DFT results

r²SCAN+rVV10 run on monoclinic BCl₅Gd₄ in C2/m, no. 12 finished: unit-cell volume = 499.0 Å³, number of atoms in the cell = 20
revTPSS run on tetragonal Hf₂O₈SiSn in I4̄m2, no. 119 finished: unit-cell volume = 289.1 Å³, number of formula units Z = 2, volume per atom = 12.05 Å³